PET-OMat-S (machine-learned potential) predicts that ordered Zr2Si0.5Ge0.5 (space group No. 125) (superlattice with a 1 + 1 repeat) has a ΔEf of -0.8 eV/atom. r2SCAN predicts that Li3BaSn2 (space group No. 12) has a ΔEf of -0.5 eV/atom. r2SCAN predicts that NaGaH3 (space group No. 14) has a ΔEf of -0.2 eV/atom. RPA@r²SCAN predicts that NiAlP (space group F-43m) has a ΔEf of -0.5 eV/atom. r²SCAN+D4 gives wolframite InTaO4 a ΔEf of -2.7 eV/atom. r2SCAN predicts that Sr2PdGa3 (space group No. 187) has a ΔEf of -0.6 eV/atom. r2SCAN predicts that TaCoSi (space group Pnma) has a ΔEf of -0.7 eV/atom. r2SCAN gives LaSbO (space group I4/mmm) a ΔEf of -2.5 eV/atom. r2SCAN predicts that Y2CoRu (space group Fm-3m) has a ΔEf of -0.2 eV/atom. LDA predicts that MgScNO (space group No. 51) (remark: doubtful: it includes the strain energy of another functional's geometry) has a ΔEf of -2.5 eV/atom. MACE-MPA-0 (machine-learned potential) gives Nb10SeO3 (space group Amm2) (remark: doubtful: it includes the strain energy of another functional's geometry) a ΔEf of -0.8 eV/atom. r²SCAN+rVV10 gives Sc4Bi3Se (space group R-3m) a ΔEf of -1.1 eV/atom. HSE06 predicts that YSiGe (space group No. 119) (superlattice with a 1 + 1 repeat) has a ΔEf of -0.6 eV/atom. r2SCAN predicts that ordered Hf0.5Zr0.5O2 (space group No. 2) has a ΔEf of -3.8 eV/atom. r²SCAN+rVV10 predicts that Ca2Pd5Bi3 (space group No. 36) has a ΔEf of -0.6 eV/atom. r²SCAN+U gives NaCo2As3O10 (space group P-1) a ΔEf of -1.5 eV/atom. r2SCAN gives Cr4S5 (space group No. 36) a ΔEf of -0.9 eV/atom. r2SCAN gives Na7NbP4 (space group No. 31) a ΔEf of -0.6 eV/atom. r2SCAN gives SrRh3Zn2 (space group P6/mmm) a ΔEf of -0.4 eV/atom. SevenNet-0 (machine-learned potential) gives Sr2LaRuO6 (space group No. 123) a ΔEf of -2.1 eV/atom. r2SCAN gives Zr2PtPd (space group No. 31) a ΔEf of -1.0 eV/atom. B3LYP predicts that zinc-blende BeSe (space group F-43m) has a ΔEf of -1.0 eV/atom. r2SCAN gives Ti2Mn4Al3 (space group No. 164) a ΔEf of -0.3 eV/atom. r²SCAN+rVV10 predicts that C20H18O2 (space group No. 14) has a ΔEf of -0.1 eV/atom.